Calculated properties

ordered Sr₀.₅Ca₀.₅N (space group #12) was studied in r²SCAN, where its rms displacement u_rms of Sr along [100] at T = 298 K equals 0.099 Å, its rms displacement u_rms of Sr along [010] at T = 298 K equals 0.087 Å, its Sr c-axis RMS displacement at 298 K equals 0.092 Å, its rms displacement u_rms of Ca along [100] at T = 298 K equals 0.100 Å, its rms displacement u_rms of Ca along [010] at T = 298 K equals 0.090 Å and its Ca c-axis RMS displacement at 298 K equals 0.086 Å.
Within r²SCAN, ZrPt3 on SiGe(110) is found to have an interfacial energy per unit area (γ_int) of 0.32 J m-2.